When orthorhombic O7STe2 (Pmn21, No. 31) is calculated with r2SCAN+rVV10, the heat capacity C_v at 50 K is 38 J/(mol K), the heat capacity C_v at 100 K is 83 J/(mol K), the heat capacity C_v at 200 K is 139 J/(mol K), the heat capacity C_v at 298 K is 174 J/(mol K), the heat capacity C_v at 600 K is 221 J/(mol K) and the heat capacity C_v at 1000 K is 238 J/(mol K).
When orthorhombic perovskite potassium calcium fluoride (KCaF3) is calculated with r2SCAN, the heat capacity C_v at 50 K is 31.5 J/(mol K), the heat capacity C_v at 100 K is 68.0 J/(mol K), the heat capacity C_v at 200 K is 101.0 J/(mol K), the heat capacity C_v at 298 K is 112.5 J/(mol K), the heat capacity C_v at 600 K is 121.5 J/(mol K) and the heat capacity C_v at 1000 K is 123.5 J/(mol K).
When hexagonal BFN (Ba2FeNbO6) (P63/mmc, No. 194) is calculated with r2SCAN+U, the heat capacity C_v at 50 K is 41 J/(mol K), the heat capacity C_v at 100 K is 100 J/(mol K), the heat capacity C_v at 200 K is 172 J/(mol K), the heat capacity C_v at 298 K is 205 J/(mol K), the heat capacity C_v at 600 K is 236 J/(mol K) and the heat capacity C_v at 1000 K is 244 J/(mol K).
When rhombohedral lutetium carbodiimide (Lu2(CN2)3) (R-3c, No. 167) is calculated with r2SCAN, the heat capacity C_v at 50 K is 37 J/(mol K), the heat capacity C_v at 100 K is 87 J/(mol K), the heat capacity C_v at 200 K is 147 J/(mol K), the heat capacity C_v at 298 K is 179 J/(mol K), the heat capacity C_v at 600 K is 226 J/(mol K) and the heat capacity C_v at 1000 K is 250 J/(mol K).
We ran r2SCAN+U on Ba3HfV2O9 (C2) and found that its heat capacity C_v at 50 K is 52 J/(mol K), its heat capacity C_v at 100 K is 138 J/(mol K), its heat capacity C_v at 200 K is 252 J/(mol K), its heat capacity C_v at 298 K is 304 J/(mol K), its heat capacity C_v at 600 K is 352 J/(mol K) and its heat capacity C_v at 1000 K is 366 J/(mol K).
When tetragonal Cu2O4Sc (I41/a, No. 88) is calculated with r2SCAN, the heat capacity C_v at 50 K is 11.9 J/(mol K), the heat capacity C_v at 100 K is 46.2 J/(mol K), the heat capacity C_v at 200 K is 102.2 J/(mol K), the heat capacity C_v at 298 K is 132.3 J/(mol K), the heat capacity C_v at 600 K is 161.7 J/(mol K) and the heat capacity C_v at 1000 K is 170.1 J/(mol K).
When monoclinic Fe3O14P4Sr (P21/c, No. 14) is calculated with r2SCAN+U, the heat capacity C_v at 50 K is 53 J/(mol K), the heat capacity C_v at 100 K is 152 J/(mol K), the heat capacity C_v at 200 K is 286 J/(mol K), the heat capacity C_v at 298 K is 363 J/(mol K), the heat capacity C_v at 600 K is 475 J/(mol K) and the heat capacity C_v at 1000 K is 519 J/(mol K).
We ran r2SCAN on CaHfN2 (R-3m) and found that its heat capacity C_v at 50 K is 10.8 J/(mol K), its heat capacity C_v at 100 K is 31.6 J/(mol K), its heat capacity C_v at 200 K is 63.2 J/(mol K), its heat capacity C_v at 298 K is 78.8 J/(mol K), its heat capacity C_v at 600 K is 93.6 J/(mol K) and its heat capacity C_v at 1000 K is 97.6 J/(mol K).
We ran r2SCAN+rVV10 on triclinic CdSn2F6·6H2O (P-1, No. 2) and found that its heat capacity C_v at 50 K is 111 J/(mol K), its heat capacity C_v at 100 K is 205 J/(mol K), its heat capacity C_v at 200 K is 324 J/(mol K), its heat capacity C_v at 298 K is 394 J/(mol K), its heat capacity C_v at 600 K is 497 J/(mol K) and its heat capacity C_v at 1000 K is 556 J/(mol K).
When monoclinic Ag2Ba2NpS5 (C2/m, No. 12) is calculated with r2SCAN+rVV10, the heat capacity C_v at 50 K is 93 J/(mol K), the heat capacity C_v at 100 K is 166 J/(mol K), the heat capacity C_v at 200 K is 220 J/(mol K), the heat capacity C_v at 298 K is 235 J/(mol K), the heat capacity C_v at 600 K is 246 J/(mol K) and the heat capacity C_v at 1000 K is 248 J/(mol K).
When tetragonal CsNaTe (P4/nmm, No. 129) is calculated with r2SCAN+rVV10, the heat capacity C_v at 50 K is 45.0 J/(mol K), the heat capacity C_v at 100 K is 63.3 J/(mol K), the heat capacity C_v at 200 K is 71.4 J/(mol K), the heat capacity C_v at 298 K is 73.2 J/(mol K), the heat capacity C_v at 600 K is 74.4 J/(mol K) and the heat capacity C_v at 1000 K is 74.7 J/(mol K).
When orthorhombic LaO16V4Y3 (C222, No. 21) is calculated with r2SCAN, the heat capacity C_v at 50 K is 67 J/(mol K), the heat capacity C_v at 100 K is 202 J/(mol K), the heat capacity C_v at 200 K is 362 J/(mol K), the heat capacity C_v at 298 K is 444 J/(mol K), the heat capacity C_v at 600 K is 545 J/(mol K) and the heat capacity C_v at 1000 K is 576 J/(mol K).